DFT results

With r2SCAN, we obtain for MnBeGeSiAs4 (I-4) a cell volume V (16 atoms) of 340.0 Å³. Calculations on ScCu₂ (I4/mmm, tetragonal) with B3LYP yield a cell volume V of 94.26 Å³, a number of atoms in the cell of 6 and a volume per atom of 15.71 Å³. Calculations on VNb₂W₃ (P4/mmm, tetragonal) with PBEsol yield a cell volume V (6 atoms) of 94.39 Å³. Calculations on BaSr3O8 (Fmmm) with PET-OMAD-S (machine-learned potential) yield a cell volume V of 747.2 Å³, a number of atoms in the cell of 48 and a volume per atom of 15.57 Å³. With r2SCAN, we obtain for Mg₄Zn₅Ga₄Sn₂O₁₈F₂ (I-4, tetragonal) a cell volume V (Z = 4) of 1529 Å³. Calculations on TiCoIrPt (P4₂22, tetragonal) with PET-OMat-S (machine-learned potential) yield a cell volume V (Z = 4) of 231.1 Å³. With PET-OMat-S (machine-learned potential), we obtain for SrCaNI (R3m, rhombohedral) a cell volume V (hexagonal axes, Z = 3) of 303.0 Å³. Calculations on Cr₂FeCo₃Ga₂C₂ (Fmmm, orthorhombic) with PBEsol yield a cell volume V (Z = 4) of 423.2 Å³ and a volume per atom of 10.58 Å³. With LDA, we obtain for ScZrCu₂ (P4mm, tetragonal) a cell volume V (4 atoms) of 64.49 Å³. Calculations on Cd₂Si (Fm-3m, cubic) with HISS yield a cell volume V of 263.4 Å³ and a number of atoms in the cell of 12. Calculations on BiPTe₂I₂ (Pm, monoclinic) with r2SCAN+D3(BJ) yield a cell volume V (Z = 1) of 211.4 Å³. With PW91, we obtain for Sn₃SiGe₄ (P-43m, cubic) a cell volume V (8 atoms) of 221.1 Å³. Calculations on BeLi2F4 (I-42m) with r2SCAN yield a cell volume V of 138.8 Å³ and a number of formula units Z of 2. With r2SCAN, we obtain for Sc₁₂C₅S (C2/m, monoclinic) a cell volume V of 658.1 Å³ and a number of formula units Z of 2. With PBE, we obtain for Mg₃ZnO₄ (Cmmm, orthorhombic) a cell volume V of 155.8 Å³, a number of formula units Z of 2 and a volume per atom of 9.737 Å³. With r2SCAN, we obtain for B19 TiNi (Pmma, orthorhombic) a cell volume V (4 atoms) of 53.57 Å³. Calculations on SrLu₂Pd₃ (P4/mmm, tetragonal) with r2SCAN yield a cell volume V of 130.7 Å³, a number of atoms in the cell of 6 and a volume per atom of 21.78 Å³. With r2SCAN, we obtain for TiTa₄Mo (P-1, triclinic) a cell volume V of 104.5 Å³, a number of atoms in the cell of 6 and a volume per atom of 17.42 Å³. Calculations on Mo₇W (Im-3m, cubic) with MACE-MPA-0 (machine-learned potential) yield a cell volume V of 251.3 Å³ and a number of formula units Z of 2. Calculations on HfSiC₂ (P3m1, trigonal) with PET-OMat-S (machine-learned potential) yield a cell volume V (4 atoms) of 53.37 Å³ and a volume per atom of 13.34 Å³. Calculations on RuNiSi (Pnma, orthorhombic) with r2SCAN+rVV10 yield a cell volume V of 141.1 Å³, a number of atoms in the cell of 12 and a volume per atom of 11.76 Å³. Calculations on Ti₂WGa (P4/mmm, tetragonal) with r2SCAN yield a cell volume V (4 atoms) of 63.20 Å³. With MACE-MPA-0 (machine-learned potential), we obtain for PtGeSSe (P4mm) a cell volume V of 77.38 Å³ and a number of formula units Z of 1. Calculations on SrZrN₂ (R-3m, rhombohedral) with r2SCAN yield a cell volume V (hexagonal axes, Z = 3) of 175.4 Å³. With r2SCAN+D3(BJ), we obtain for WN₂ (P6₄22, hexagonal) a cell volume V of 185.4 Å³ and a number of formula units Z of 3. Calculations on ZrMoAl (Amm2, orthorhombic) with r2SCAN yield a cell volume V of 429.1 Å³ and a number of formula units Z of 8. With r2SCAN, we obtain for K₃FeO₄ (I4/mmm, tetragonal) a cell volume V of 277.6 Å³ and a number of atoms in the cell of 16. Calculations on TaNbMo (Imma) with r2SCAN yield a cell volume V (Z = 4) of 213.0 Å³. With N12, we obtain for SnPb₂O₆ (C2/m, monoclinic) a cell volume V of 253.5 Å³ and a number of atoms in the cell of 18. With PBEsol, we obtain for Ni₃AuC (R-3m, rhombohedral) a cell volume V (hexagonal axes) of 163.4 Å³ and a number of atoms in the cell of 15. With PBE, we obtain for Mo₂N (R-3m, rhombohedral) a cell volume V (hexagonal axes) of 108.9 Å³, a number of atoms in the cell of 9 and a volume per atom of 12.10 Å³. With r2SCAN+D3(BJ), we obtain for HfCl₄ (I-42m, tetragonal) a cell volume V (Z = 2) of 313.7 Å³.